Calculated properties

When Li3NbS4 in I4_1/amd is calculated with r2SCAN+rVV10, the volume of the conventional unit cell is 2161 Å³ and the number of formula units Z is 16.